Simulation summary

compound & symmetry & case & functional & electron effective mass [m0] \\
\hline
BiPbSnSbO4Cl2 & Amm2 & (1,1) superlattice & DFT (r2SCAN) & 0.44 \\